Nb3TeI4Cl3 in P3m1 by r²SCAN+rVV10 -> shear modulus 14.6 GPa, Young's modulus 36.6 GPa, Poisson ratio 0.25, density 5.25 g/cm³, hydrostatic bulk modulus 20.6 GPa, universal anisotropy index 4.9
BaGd2PtO5 (barium gadolinium platinum oxide) in P4/mbm, #127 by r2SCAN -> shear modulus 62.6 GPa, Young's modulus 164 GPa, Poisson ratio 0.31, density 9.31 g/cm³, hydrostatic bulk modulus 144 GPa, universal anisotropy index 0.27
intermetallic La3PdIn5 in P-62m, #189 by r2SCAN -> shear modulus 36.4 GPa, Young's modulus 91.2 GPa, Poisson ratio 0.25, density 7.50 g/cm³, hydrostatic bulk modulus 62.0 GPa, universal anisotropy index 0.47
As3InO9 in Cc, #9 by r2SCAN -> shear modulus 26.2 GPa, Young's modulus 65.1 GPa, Poisson ratio 0.24, density 4.20 g/cm³, hydrostatic bulk modulus 39.4 GPa, universal anisotropy index 0.53
K4MnBr6 (potassium manganese bromide) in R-3c, #167 by r²SCAN+U+rVV10 -> shear modulus 10.7 GPa, Young's modulus 26.9 GPa, Poisson ratio 0.26, density 3.29 g/cm³, hydrostatic bulk modulus 18.6 GPa, universal anisotropy index 0.11; vs lab value: density = 3.18 g/cm³ (K4CdCl6 type, powder, 298 K, pycnometry and X-ray)
YPt4Au in F-43m by r2SCAN -> shear modulus 77.7 GPa, Young's modulus 205 GPa, Poisson ratio 0.32, density 16.7 g/cm³, hydrostatic bulk modulus 193 GPa, universal anisotropy index 0.18
Ta2Nb5Au in I4/mmm by r2SCAN -> shear modulus 64.3 GPa, Young's modulus 174 GPa, Poisson ratio 0.35, density 12 g/cm³, hydrostatic bulk modulus 192 GPa, universal anisotropy index 0.01
intermetallic Y4NiPt3 in Pm, #6 by r2SCAN -> shear modulus 31.4 GPa, Young's modulus 85.4 GPa, Poisson ratio 0.36, density 9.58 g/cm³, hydrostatic bulk modulus 100 GPa, universal anisotropy index 0.76
Y2Te3 (yttrium telluride) in Fddd, #70 by r²SCAN+D4 -> shear modulus 23 GPa, Young's modulus 56 GPa
intermetallic Ti3Mn3FePd9 in P-3m1, #164 by r2SCAN -> shear modulus 64 GPa, Young's modulus 170 GPa
intermetallic Dy2Al in Pnma, #62 by r2SCAN -> shear modulus 31.5 GPa, Young's modulus 80.0 GPa, Poisson ratio 0.27, density 7.47 g/cm³, hydrostatic bulk modulus 57.4 GPa, universal anisotropy index 0.41
intermetallic MnCoGa in P-3m1, #164 by r2SCAN -> shear modulus 65 GPa, Young's modulus 168 GPa